Simulation summary

TiVCN in P3m1
functional: PET-OMat-S (machine-learned potential)
formation energy: -0.8 eV/atom